{"compound": "CeO(SeO4)", "space_group": "C2/c", "method": "r²SCAN", "VB1–VB2 splitting [eV]": 0.59}
{"compound": "Cs3TlMo2O8", "space_group": "P-3m1", "method": "r²SCAN", "VB1–VB2 splitting [eV]": 0.51}